According to DFT-r2SCAN, the Sc3Ti4WTc4Ru4(331) surface (Fm-3m) has a surface formation energy of 2.57 J m⁻². At the DFT-PBEsol level, MnP-type NiSi (Pnma) (+4.5% biaxial strain in the (001) plane, other dimensions held) shows an e-ph coupling constant of 0.233 and a mean free path l_e of conduction electrons at 300 K of 12.78 nm. At the DFT-r2SCAN level, LaMg2Zn2Ga2 (R-3m) shows an abs. cross section per particle volume (small sphere in water, 400–700 nm) of 11 μm²/μm³ and an abs. cross section per particle volume (small sphere in water, 700–1350 nm) of 4.4 μm²/μm³. According to r2SCAN with HSE06's shift, amorphous In54Zn46 oxide (remark: a learned potential made the glass) has a refractive index at 633 nm of 2.168. At the DFT-r2SCAN level, YScIn2O6 (R3) shows an elastic stiffness C11 of 286 GPa, an elastic stiffness C12 of 153 GPa, an elastic stiffness C13 of 115 GPa, an elastic stiffness C33 of 218 GPa, an elastic stiffness C44 of 68.3 GPa and an elastic stiffness C14 of 6.6 GPa. According to r2SCAN shifted to the HSE06 gap, Mg3MoN4 (Pmn2_1) has an absorption threshold for vertical transitions at α = 1 μm⁻¹ of 4.32 eV, a calculated blueshift of the absorption onset from the bandgap of 0.07 eV, an absorption threshold for vertical transitions at α = 10 μm⁻¹ of 4.39 eV, an optical absorption coefficient for vertical transitions at a wavelength of 589 nm of 0.00 per μm and a theoretical maximum power conversion efficiency of a 0.5 μm thick solar cell from direct absorption of 0.0 %. At the DFT-HSE06 level, a Si vacancy in Ca4SiN4 (P2_1/c) shows a charge-state transition level (+4/+3) referenced to the VBM of 0.31 eV, a charge-state transition level (+4/+3) under the CBM of 2.15 eV, a charge-state transition level (+3/+2) referenced to the VBM of 0.81 eV, a charge-state transition level (+3/+2) under the CBM of 1.65 eV, a charge-state transition level (+2/+1) referenced to the VBM of 1.28 eV and a charge-state transition level (+2/+1) under the CBM of 1.18 eV. According to DFT-r2SCAN, CsLuMo2O8 (P-3m1) has a convex hull distance ΔE_hull of 8 meV atom⁻¹, a cohesive energy of 5.87 eV per atom and a crystal density of 4.17 g/cm3.